DFT results

amorphous Ti₀.₆₅Zr₀.₃₅Ox / r2SCAN+rVV10 (remark: a learned potential made the glass) / harmonic phonon specific heat at 500 K 0.695 J/g·K / harmonic phonon specific heat at 600 K 0.721 J/g·K
Ac₂O₃(0001) contacted by Pb(111) / r2SCAN+rVV10 with HSE06 band edges (remark: this method failed a lab check: a barrier's change between two metals on one substrate) / Ec − EF at the interface 2.11 eV / EF − Ev at the interface 2.77 eV
LaAu3Sc4O12 [Im-3] / r²SCAN / theoretical smallest valence-to-conduction band separation at the same k-point 2.37 eV / theoretical energy gap including spin-orbit interaction 2.21 eV
AgSbF₆ (silver hexafluoroantimonate) [R-3] / SevenNet-l3i5 (machine-learned potential) / formation energy -2.10 eV per atom